DFT results

Within r²SCAN, from the optical spectrum, orthorhombic W2BeB2 (space group No. 71) is found to have an intraband plasma frequency of 6.04 eV. Within r²SCAN+rVV10, from the optical spectrum, tetragonal SrGa2Al2 (space group No. 139) (wavelength: 633, thickness: 10) is found to have an intraband plasma frequency of 4.37 eV. K2Ga6Ge (space group P6/m) (wavelength: 633, thickness: 10) was studied in PBE, from the optical spectrum, where its intraband plasma frequency equals 7.20 eV. Within r²SCAN+rVV10, from the optical spectrum, tetragonal SrPbI (space group No. 129) is found to have an intraband plasma frequency of 4.96 eV.